First-principles data

Crystal & Symmetry & Case & Functional & Remark & Result \\
\hline
monoclinic Sc₄AsSb₂Bi & P2/m, No. 10 & (001) biaxial strain, ε = -3.6% & r2SCAN & - & wavenumber of the lowest-lying optical phonon at the Brillouin zone centre (negative if imaginary) 69.71 cm⁻¹ \\
triclinic CuP₁₀ & P1̄, No. 2 & C substituting for P (CP), Wyckoff position 2i (0.17, 0.13, 0.01), at the chemical potential limit that most favours the defect & r2SCAN+rVV10 with HSE06 band edges & - & formation energy E_f of the defect with charge 0 for a Fermi level at the top of the valence band 2.41 eV; formation energy E_f of the defect with charge -1 for a Fermi level at the top of the valence band 2.70 eV \\
tetragonal FeCo₄In₅ & P4/mmm, No. 123 & ε_[110] = -0.8%, uniaxial & PBEsol+DMFT & - & largest paramagnetic-state d-shell local moment at long times 1.814 Bohr magnetons; maximum equal-time d-shell moment 2.278 Bohr magnetons \\
monoclinic gallium sesquioxide & - & N–Zr defect pair (NO–ZrGa) & HSE06 & N_O–Zr_Ga(+5) may not be converged; the host may rearrange around N_O–Zr_Ga(+5) & Eb for Fermi level at the host's own trapped hole's level (isolated defects minus complex) -2.37 eV \\